Cr2Ni2AgAu3 (space group Fmmm) by BEEF-vdW => density of electronic states g(E) within roughly 0.2 eV on either side of the Fermi level 0.810 states/eV per atom, spin polarization P close to the Fermi level 63.78 %, largest local spin magnetic moment μ_spin 3.621 μ_B
ZrNi2Cd3 (space group P6/mmm) by HSE03 => density of electronic states g(E) within roughly 0.2 eV on either side of the Fermi level 0.614 states/eV per atom
BaRu3Ni2 (space group P6/mmm) by r2SCAN => density of electronic states g(E) within roughly 0.2 eV on either side of the Fermi level 1.499 states/eV per atom, G_VRH 24.87 GPa, Young's modulus (Voigt–Reuss–Hill average) 70.84 GPa, elastic tensor component C11 175.3 GPa, elastic tensor component C12 163.3 GPa, elastic tensor component C13 122.4 GPa
NiAl4Pb (space group P4/mmm) by WC => density of electronic states g(E) within roughly 0.2 eV on either side of the Fermi level 0.381 states/eV per atom
Al3S4 (space group C2/m) by PBEsol => density of electronic states g(E) within roughly 0.2 eV on either side of the Fermi level 0.178 states/eV per atom, G_VRH 43.88 GPa, Young's modulus (Voigt–Reuss–Hill average) 110.0 GPa, isotropic Poisson ratio (VRH) 0.254, polycrystalline longitudinal sound velocity 6.812 km/s, aggregate shear-wave velocity V_S 3.914 km/s
LaGaSi (space group Pmmm) by optPBE-vdW => density of electronic states g(E) within roughly 0.2 eV on either side of the Fermi level 0.331 states/eV per atom
Ba2NiO4 (space group I4/mmm) by HSE06 (remark: doubtful: the average over energy may be far from the value at the Fermi level itself, and can even change the other way) => density of electronic states g(E) within roughly 0.2 eV on either side of the Fermi level 0.257 states/eV per atom
chalcopyrite CuTlTe2, biaxially strained by -1.5% in the (001) plane by rev-vdW-DF2 => density of electronic states g(E) within roughly 0.2 eV on either side of the Fermi level 0.123 states/eV per atom
Zr2Ti3VO2 (space group Imm2), -3.6% axial strain in the [010] direction by HSE12s => density of electronic states g(E) within roughly 0.2 eV on either side of the Fermi level 0.433 states/eV per atom
Ti6CuTe2 (space group P-62m) by SCAN (remark: doubtful: the average over energy may be far from the value at the Fermi level itself, and can even change the other way) => density of electronic states g(E) within roughly 0.2 eV on either side of the Fermi level 0.570 states/eV per atom
Ag2LaAs2 (space group P-3m1), on the lattice of Mg2LaAs2 by r2SCAN => density of electronic states g(E) within roughly 0.2 eV on either side of the Fermi level 0.592 states/eV per atom, orientationally averaged unscreened plasma frequency 3.898 eV, ω_p (basal plane) 3.985 eV, bare c-axis plasma frequency ω_p,c 3.718 eV, product of resistivity and electron mean free path, averaged over directions 17.08 10⁻¹⁶ Ω m², basal-plane resistivity scaling figure of merit (ρ_0λ) 16.86 10⁻¹⁶ Ω m²
LaIrAs2 (space group R-3m), (11-20) surface, 4.1 Å film by optB88-vdW => density of electronic states g(E) within roughly 0.2 eV on either side of the Fermi level 0.774 states/eV per atom
Rh8Ge (space group I4/mmm) by r2SCAN => density of electronic states g(E) within roughly 0.2 eV on either side of the Fermi level 1.437 states/eV per atom, G_VRH 95.67 GPa, Young's modulus (Voigt–Reuss–Hill average) 256.0 GPa, elastic tensor component C11 427.5 GPa, elastic tensor component C12 155.2 GPa, elastic tensor component C13 209.7 GPa
Sr2NiGe2 (010) (space group C2/m), 6.4 Å thick layer by PBEsol => density of electronic states g(E) within roughly 0.2 eV on either side of the Fermi level 0.841 states/eV per atom
CaMg (space group Pm-3m) by HSE12s => density of electronic states g(E) within roughly 0.2 eV on either side of the Fermi level 0.759 states/eV per atom, average Fermi velocity 6.793 10⁵ m/s
HfAgIn (space group P63/mmc), lattice fixed to that of HfPdIn by r²SCAN-L => density of electronic states g(E) within roughly 0.2 eV on either side of the Fermi level 0.640 states/eV per atom
CrRh2 (001) (space group Cmcm), 10.5 Å thick layer by HSE06 => density of electronic states g(E) within roughly 0.2 eV on either side of the Fermi level 0.835 states/eV per atom
WRu3Al2 (space group P4/mmm), biaxially strained by +2% in the (100) plane by r2SCAN => density of electronic states g(E) within roughly 0.2 eV on either side of the Fermi level 0.482 states/eV per atom, average in-plane normal stress (+ tensile, − compressive) 7.522 GPa
ZnMn2CrO6 (space group R3), biaxially strained by +1.5% in the (0001) plane by PBEsol (remark: doubtful: the average over energy may be far from the value at the Fermi level itself, and can even change the other way) => density of electronic states g(E) within roughly 0.2 eV on either side of the Fermi level 0.260 states/eV per atom, spin polarization P close to the Fermi level 96.08 %
Cu2HfP2 (space group P-3m1), at 2 GPa by r²SCAN+rVV10 => density of electronic states g(E) within roughly 0.2 eV on either side of the Fermi level 0.105 states/eV per atom
PbSnZnSe3 (space group I4mm), P = 3 GPa by v2-sregTM (remark: doubtful: the average over energy may be far from the value at the Fermi level itself, and can even change the other way) => density of electronic states g(E) within roughly 0.2 eV on either side of the Fermi level 0.114 states/eV per atom
Pd2Au2Bi (100) (space group P4/mbm), 14.5 Å thick layer by LDA => density of electronic states g(E) within roughly 0.2 eV on either side of the Fermi level 0.455 states/eV per atom
kotulskite (PdTe) (space group P63/mmc), +2.4% uniaxial strain along [1-100], other dimensions held by PBEsol => density of electronic states g(E) within roughly 0.2 eV on either side of the Fermi level 0.520 states/eV per atom, elastic strain energy 5.480 meV per atom, uniaxial stress (tension positive) 3.412 GPa
Ti4GaGe (space group P-6m2), lattice fixed to that of Ti4GaSn by HSE06 (remark: doubtful: the k-mesh, or the interpolation on it, may be too coarse) => density of electronic states g(E) within roughly 0.2 eV on either side of the Fermi level 0.597 states/eV per atom
NbAuAl (space group P63/mmc) by HISS => density of electronic states g(E) within roughly 0.2 eV on either side of the Fermi level 0.392 states/eV per atom
WTiSi (space group Pmmn), lattice fixed to that of WMoSi by mBEEF => density of electronic states g(E) within roughly 0.2 eV on either side of the Fermi level 0.535 states/eV per atom
Hf3ZnO (space group Cmcm), (110) surface, 6.4 Å film by vdW-DF3-opt1 => density of electronic states g(E) within roughly 0.2 eV on either side of the Fermi level 1.025 states/eV per atom
TiCuAl (space group P-6m2), (11-20) surface, 8.4 Å film by r2SCAN => density of electronic states g(E) within roughly 0.2 eV on either side of the Fermi level 0.939 states/eV per atom
ZrNi7 (space group P-6m2), lattice fixed to that of NbNi7 by PBEsol => density of electronic states g(E) within roughly 0.2 eV on either side of the Fermi level 1.519 states/eV per atom, spin polarization P close to the Fermi level -39.39 %, G_VRH 76.70 GPa, Young's modulus (Voigt–Reuss–Hill average) 207.6 GPa, elastic tensor component C11 339.0 GPa, elastic tensor component C12 194.8 GPa
TaRu2RhAl2 (space group P4mm) by r²SCAN+rVV10 => density of electronic states g(E) within roughly 0.2 eV on either side of the Fermi level 0.426 states/eV per atom
rock salt ScSe (space group Fm-3m), biaxially strained by -4.5% in the (111) plane by HSE06 => density of electronic states g(E) within roughly 0.2 eV on either side of the Fermi level 0.391 states/eV per atom, average Fermi velocity 8.830 10⁵ m/s, elastic strain energy 28.54 meV per atom, average in-plane normal stress (+ tensile, − compressive) -5.007 GPa
TiGe2 (space group P6222) by LAK => density of electronic states g(E) within roughly 0.2 eV on either side of the Fermi level 0.422 states/eV per atom